[AMSET (on r2SCAN's bands)] famatinite-type Ga3AlAs4, light: sun, lifetime: 1, gap: HSE06, bands: semilocal: μ_e in the photovoltaic cell = 2906.7 cm²/Vs, hole mobility in the cell = 262.3 cm²/Vs